Q: What does r²SCAN give for Ti3Mn2Al (No. 123)?
A: The unit cell volume (6 atoms) is 84.48 Å³.

Task: estimate the r²SCAN+D3(BJ) result for dehydroxylated pyrophyllite (Al2Si4O11).
Answer: unit cell volume 217.5 Å³ and number of atoms in the cell 17

Task: estimate the vdW-DF3-opt1 result for TeS (C2) (remark: doubtful: it relaxed to a cell whose proportions differ from the given one's by over 8%).
Answer: unit cell volume 321.4 Å³ and number of atoms in the cell 12

Q: What does HSE give for MgZnTe2 (No. 33)?
A: The unit cell volume is 501.9 Å³ and the number of formula units Z is 4.

Q: What does r²SCAN give for Nb3Mo3SnSi (No. 146)?
A: The unit cell volume (hexagonal axes) is 396.2 Å³ and the number of formula units Z is 3.

Task: estimate the LDA result for Pb2TiHfO6 (No. 25).
Answer: unit cell volume 129.6 Å³, number of formula units Z 1 and volume per atom 12.96 Å³

Task: estimate the MACE-MPA-0 (machine-learned potential) result for PbTiO3 (No. 38).
Answer: unit cell volume (10 atoms) 131.1 Å³

Task: estimate the MACE-MPA-0 (machine-learned potential) result for BaBi2Sc2O7 (No. 155).
Answer: unit cell volume (hexagonal axes, Z = 3) 763.3 Å³ and volume per atom 21.20 Å³

Q: What does HSE give for Ti2CuAl (No. 123)?
A: The unit cell volume (Z = 1) is 61.16 Å³.

Task: estimate the GGA-PBE result for MgZn (No. 12).
Answer: unit cell volume 146.0 Å³ and number of atoms in the cell 8

Q: What does PET-OMat-S (machine-learned potential) give for Mn2Mo (No. 194)?
A: The unit cell volume (Z = 4) is 147.8 Å³ and the volume per atom is 12.32 Å³.

Q: What does MACE-MPA-0 (machine-learned potential) give for rock salt HgS (No. 225)?
A: The unit cell volume (Z = 4) is 175.0 Å³.

Task: estimate the r²SCAN result for Au2Pb (Fd-3m).
Answer: unit cell volume 520.7 Å³ and number of atoms in the cell 24

Task: estimate the r²SCAN result for BaBOF3 (Ama2).
Answer: unit cell volume 310.3 Å³, number of formula units Z 4 and volume per atom 12.93 Å³

Q: What does r²SCAN give for La2RuIn8 (No. 123)?
A: The unit cell volume is 277.4 Å³, the number of atoms in the cell is 11 and the volume per atom is 25.22 Å³.

Task: estimate the vdW-DF3-opt2 result for Co2NbSi2 (No. 139).
Answer: unit cell volume (10 atoms) 126.1 Å³

Q: What does GGA-PBEsol give for zircon (ZrSiO4)?
A: The unit cell volume (Z = 4) is 262.2 Å³.

Q: What does GGA-PBEsol give for CoCu2 (No. 225)?
A: The unit cell volume is 158.7 Å³, the number of atoms in the cell is 12 and the volume per atom is 13.22 Å³.

Task: estimate the r²SCAN result for NaNbO3 (No. 62).
Answer: unit cell volume (20 atoms) 237.8 Å³

Task: estimate the PET-OMAD-S (machine-learned potential) result for KGaS3 (No. 36).
Answer: unit cell volume (20 atoms) 487.9 Å³ and volume per atom 24.40 Å³

Task: estimate the r²SCAN result for PdAgSn4 (P4/mmm).
Answer: unit cell volume (6 atoms) 144.4 Å³

Task: estimate the PET-OMat-S (machine-learned potential) result for Mg3Zn2HgS6 (No. 156).
Answer: unit cell volume 273.0 Å³ and number of formula units Z 1

Q: What does r²SCAN give for IrAl2 (No. 189)?
A: The unit cell volume is 129.9 Å³ and the number of atoms in the cell is 9.

Task: estimate the SevenNet-0 (machine-learned potential) result for FePt3Ni3 (No. 8).
Answer: unit cell volume (14 atoms) 182.0 Å³